Simulation summary

formula & symmetry & system & functional & remark & result & measured \\
\hline
lanthanum beryllium titanium nitride LaBeTiN3 & P21/m & - & r²SCAN & - & electron density of states mass 1.9 m_e; effective density of conduction states at 300 K 6.5e+19 per cm³; distance to the next conduction band 0.37 eV; hole mass 0.85 m_e; hole density of states mass 1.5 m_e; effective density of valence states at 300 K 4.8e+19 per cm³ & - \\
amorphous As59S41 & - & - & a learned potential & - & density 3.453 g/cm³; number density 36.261 atoms/nm³; mean coordination 2.594 & - \\
silver indium tin selenide Ag2InSnSe4 & Pmn21 & - & r2SCAN+rVV10 & - & states at the Fermi level per eV per atom of its element (Ag 4d) 0.029; states at the Fermi level per eV per atom of its element (In 5s) 0.048; states at the Fermi level per eV per atom of its element (In 5p) 0.12; states at the Fermi level per eV per atom of its element (Sn 5s) 0.34; states at the Fermi level per eV per atom of its element (Sn 5p) 0.12; states at the Fermi level per eV per atom of its element (Se 4p) 0.20 & - \\
VNiSb & P4/nmm & - & r²SCAN & - & mean Bader basin volume (V) 11.1 Å³; mean Bader basin volume (Ni) 13.8 Å³; mean Bader basin volume (Sb) 21.8 Å³ & - \\
dilithium hydrogen phosphate & Pmn21 & - & r2SCAN shifted to the HSE06 gap & - & refractive index at long wavelengths 1.54; electronic permittivity 2.36; refractive index at 589 nm 1.55; birefringence at long wavelengths 0.019; birefringence at 589 nm 0.019; Abbe number 84 & - \\
Ba-Sr-Al-Sn compound BaSr2Al2Sn2 & Immm & - & r²SCAN & metallic, and in good metals electrons carry most of the heat & electronic thermal conductivity by Wiedemann Franz at 300 K 9.0 W/(m K); bulk over shear modulus 1.35; longitudinal sound speed 4.20 km/s; transverse sound speed 2.56 km/s; mean sound speed 2.83 km/s; Debye temperature 262 K; minimum lattice thermal conductivity 0.50 W/(m K) & - \\
cesium strontium uranium selenide Cs3Sr2USe6 & C2/m & - & r2SCAN+rVV10 shifted to the HSE06 gap & - & refractive index at long wavelengths 2.18; electronic permittivity 4.75; refractive index at 589 nm 2.34; birefringence at long wavelengths 0.033; birefringence at 589 nm 0.060; onset of direct absorption at 1 per μm 2.65 eV & - \\
Fe(BC4N4)2·2H2O & I-42d & - & r2SCAN+rVV10 & - & electrons per atom (filled shells, O 2p) 5.1; band centre from the valence band top (filled shells, O 2p) -6.24 eV; electrons per atom (filled shells, N 2p) 3.5; band centre from the valence band top (filled shells, N 2p) -5.36 eV; electrons per atom (filled shells, H 1s) 0.4; band centre from the valence band top (filled shells, H 1s) -9.50 eV & - \\
Pd2As & Cmc21 & - & r2SCAN+SOC & The undoped crystal's own electrons and holes change the coefficient by 10 μV/K or more up to 10²¹ per cm³ at 300 K, up to 10²¹ at 600 K and up to 10²¹ at 900 K, and the second set's often at heavier doping and lower temperature too. Those values, of which some even have their sign reversed, hang on the overlap, and on giving electrons and holes the same relaxation time. r2SCAN can close a real gap. HSE06 gives these bands no gap & undoped Seebeck coefficient (a, 300 K) -10 μV/K; undoped Seebeck coefficient (a, 600 K) -6 μV/K; undoped Seebeck coefficient (a, 900 K) -2 μV/K; undoped Seebeck coefficient (b, 300 K) -3 μV/K; undoped Seebeck coefficient (b, 600 K) 2 μV/K; undoped Seebeck coefficient (b, 900 K) 8 μV/K & - \\
indium tantalum fluoride InTa2F11 & Ibam & - & r²SCAN & has imaginary modes; without LO-TO splitting & top optical phonon 700 cm-1 & - \\
potassium thallium silver chloride KTlAgCl6 & C2 & - & r2SCAN+rVV10 & - & sizes of spin moments (with spin-orbit coupling, Ag) 0.40 μB & - \\
NbSBr & F-43m & - & r²SCAN & - & net moment 0.17 μB/atom & - \\
La-Fe-Co compound La2Fe4Co13 & R3m & - & r²SCAN & - & electrons per atom (filled shells, Co 3d) 7.7; band centre from the Fermi level (filled shells, Co 3d) -2.74 eV & - \\
cubic perovskite RbZnF3 & Pm-3m & - & r²SCAN & - & bulk modulus 83 GPa & - \\
WMo & P21/m & - & r²SCAN & - & elastic constant (C44) 143 GPa; elastic constant (C55) 156 GPa; elastic constant (C66) 156 GPa; elastic constant (C15) -0.2 GPa; elastic constant (C25) 20.9 GPa; elastic constant (C35) -20.4 GPa & - \\
SnGe2SiSe8 & P-4 & biaxially strained by +1% in the (100) plane & r²SCAN & - & volume 29.2 Å³/atom & - \\
C13H15NO5S & P-1 & - & HSE06 & - & theoretical band gap 3.50 eV & - \\
CoVO3 & Cmcm & - & r²SCAN & - & lowest optical phonon at the zone centre (negative if imaginary) 72.57 cm⁻¹ & - \\
eta-AuSn4 & Ccce & dilute-limit Zn incorporation & r²SCAN & it replaces Sn; with a chemical potential of 0.0 eV for the replaced atom & heat of solution from its element 0.05 eV & - \\
strontium vanadium palladium sulfide SrV2PdS8 & P-3 & - & GGA-PBEsol & doubtful & mean electronic relative permittivity 16.98; long-wavelength refractive index (mean over directions) 4.121 & - \\
molybdenum rhodium phosphide MoRhP & P-62m & - & r²SCAN & - & states at the Fermi level 0.37 per eV per atom & - \\
L12 trinickel aluminide & - & uniaxial strain ε = +1% along [001] & LDA+SOC & - & net moment 0.14 μB/atom & unstrained Ni3Al (L12, Pm-3m): saturation moment per atom = 0.0575 μB \\
Cu2HgSnSe2S2(001) slab & C2 & terminated by a half layer of Hg, with Se beneath & r²SCAN & - & outer atoms move out from slab middle (Hg) -1.02 Å & - \\
stannite-type Cu2ZnSiTe4 & - & biaxially strained by +1.2% in the (100) plane & r²SCAN & without LO-TO splitting & top optical phonon 344 cm-1 & - \\